Calculated properties

According to optB88-vdW, SrMg2Sb2 in P-3m1 has a unit cell volume (5 atoms) of 155.3 Å³ and a volume per atom of 31.07 Å³. At the r2SCAN+rVV10 level, Ca2InCl5 in P21/c shows a volume of the conventional unit cell of 787.2 Å³ and a number of formula units Z of 4. According to SevenNet-l3i5 (machine-learned potential), CdSc2O4 in P-42m has a volume of the conventional unit cell of 119.4 Å³ and a number of atoms in the cell of 7. According to r2SCAN, Mg3Rh4Ga in R-3m has a unit cell volume (hexagonal axes, 24 atoms) of 343.4 Å³. According to r2SCAN+rVV10, ZrNBr in P213 has a volume of the conventional unit cell (12 atoms) of 205.1 Å³. According to r2SCAN, spinel Lu2MgSe4 has a conventional cell volume (56 atoms) of 1506 Å³ and a volume per atom of 26.90 Å³. According to MACE-MPA-0 (machine-learned potential), cobalt monoboride in Pnma has a unit-cell volume of 62.06 Å³ and a number of formula units Z of 4. According to r2SCAN+D3(BJ), V2MoS8 in Cmm2 has a unit cell volume (Z = 2) of 566.3 Å³. According to r2SCAN+rVV10, LiInGaCl5 in C2/c has a unit cell volume (Z = 4) of 835.2 Å³. At the rVV10 level, PbCdTe2 in P3m1 shows a unit cell volume (8 atoms) of 284.4 Å³. According to r2SCAN+rVV10, LaTeCl in P4/nmm has a conventional cell volume of 170.2 Å³ and a number of formula units Z of 2. According to PBEsol, InAlTe2 in I4/mcm has a unit cell volume of 461.4 Å³ and a number of formula units Z of 4. At the WC level, Al4PAs3 in R3m shows a unit cell volume (hexagonal axes, 24 atoms) of 534.6 Å³. According to LDA, BiSF in P4/nmm has a volume of the conventional unit cell (Z = 2) of 102.5 Å³. According to HSE06, aluminum(III) oxide in Pnnm has a unit cell volume of 134.4 Å³, a number of formula units Z of 2 and a volume per atom of 13.44 Å³. According to HSE06, Hf2Zr6ON in Fm-3m has a unit cell volume of 744.8 Å³, a number of formula units Z of 4 and a volume per atom of 18.62 Å³. According to LDA+SOC, K2LiIrH6 in P-3m1 has a conventional cell volume (10 atoms) of 129.6 Å³. According to r2SCAN, Ga8ON7 in P3m1 has a unit-cell volume (Z = 1) of 186.4 Å³. According to r2SCAN, Nd4Cu3As8 in P-42m has a cell volume V (15 atoms) of 315.2 Å³. According to r2SCAN+rVV10, Ba4As2O in I4mm has a unit cell volume of 454.9 Å³, a number of formula units Z of 2 and a volume per atom of 32.49 Å³. At the r2SCAN level, Mg2CoGa3 in Cmcm shows a cell volume V of 373.7 Å³, a number of formula units Z of 4 and a volume per atom of 15.57 Å³. According to r2SCAN, TaTi2MoP4 in Pmm2 has a conventional cell volume of 122.5 Å³, a number of formula units Z of 1 and a volume per atom of 15.32 Å³. At the PBE level, CoAuSi2 in Pmn21 shows a volume of the conventional unit cell (Z = 2) of 114.4 Å³. At the r2SCAN+rVV10 level, NbWSe4 in P2/m shows a unit cell volume (6 atoms) of 129.0 Å³.